DFT results

At the r2SCAN level, Mg4Ta2O9 (P3c1) shows a ρ of 6.20 g/cm^3, an energy above the lowest-energy combination of other phases of 24 meV per atom and an atomisation energy per atom of 6.30 eV per atom.
According to r²SCAN with HSE06 band edges, a vacant Zn site in Zn7P10 (Fdd2) (16b position, fractional coordinates 0.11, 0.29, 0.67, optimal growth conditions for forming the defect) (remark: further charges may be stable) has a defect formation energy ΔHD,q (q = -1, EF = EV) of 2.67 eV and a defect formation energy ΔHD,q (q = -2, EF = EV) of 3.57 eV.
According to r2SCAN, W2MoTc (Fm-3m) has a cell volume per atom of 15.4 Å3/atom.
At the r2SCAN level, HfMn2 (R-3m) shows a ρλ product along the least favorable axis of 17.1 ×10⁻¹⁶ Ω m² and a current spin polarisation P of 50 %.
At the r2SCAN level, Pt2CuAl (P4/mmm) shows a Drude plasma energy of 4.4 eV, an RMS Fermi speed of 0.75 ×10⁶ m/s, an electronic density of states N(EF) for both spin directions of 0.18 per eV per atom, an electron–phonon mass-enhancement parameter λ of 0.17, a transport electron-phonon coupling constant of 0.20 and a phonon energy at which the cumulative transport electron-phonon coupling reaches half its total of 9.8 meV.
According to r2SCAN, a Be substitutional on Zn in stannite Cu2ZnGeTe4 (1/5 substitution) has a cell parameter a of 5.994 angstrom, a c lattice constant of 11.99 angstrom, an average bond length at the dopant site (4 nearest neighbors) of 2.499 angstrom and a volumetric strain based on volume per atom of -1.134 %.
According to r2SCAN, FeRhCu2 (I-4m2) has a plasma frequency ωp of 5.48 eV, a root-mean-square Fermi velocity of 5.40 ×10⁵ m/s, a resistivity–mean free path product (ρλ) of 10.5 ×10⁻¹⁶ Ω m², a minimum plasma frequency of 5.04 eV, a maximum Drude plasma frequency of 6.27 eV and a ρ0λ along the best axis of 7.04 ×10⁻¹⁶ Ω m².
At the r2SCAN level, Sc2MgAu3 (P-3m1) shows a DOS at the Fermi level of 0.53 per eV per atom.
According to r2SCAN, La3Zn3SbSi2O14 (P321) has an average QTAIM atomic volume of La of 19.3 Å3, an average QTAIM atomic volume of Zn of 9.7 Å3, an average QTAIM atomic volume of Sb of 8.9 Å3, an average QTAIM atomic volume of Si of 2.9 Å3 and an average QTAIM atomic volume of O of 14.6 Å3.
According to optB88-vdW, the (110) surface of MgVRu2 (P4/mmm) (6.3 Å film) (remark: doubtful) has a density of states within about 0.2 eV of the Fermi energy of 1.005 states/eV per atom.
At the r²SCAN with HSE06 band edges level, a Nb substitutional on Ti in Ti3Sn7O20 (Cmmm) (at fractional coordinates (0, 0.5, 0.3), position 4l) (remark: further charges may be stable) shows a zero-phonon line (ZPL) for hole capture at q = 0 of 2.89 eV, a relaxation energy E_rel (hole capture, initial charge 0) of 0.72 eV, an average phonon energy for hole capture in charge state 0 of 83 meV, a lower bound on the electron–phonon coupling strength (Huang–Rhys S) for hole capture at defect charge 0 of 8.7 and a PL peak position for radiative hole capture by the 0 charge state of 2.17 eV.
At the r2SCAN level, CaGd4ON4 (I4/m) shows a Curie temperature of 30 K, a mean-field critical temperature of 40 K, a Curie–Weiss θ of 40 K, a magnon energy bandwidth of 4.7 meV, a spin-wave stiffness of 5.9 meV Å² and an exchange stiffness constant of 0.44 pJ/m.